Simulation summary

When Ti2TaGe2Si4 [C222] is calculated with rVV10, the unit cell volume (Z = 2) is 274.7 Å³.
When Ag3Hf [P63/mmc] is calculated with DFT-PBEsol, the conventional cell volume is 286.9 Å³ and the number of atoms in the cell is 16.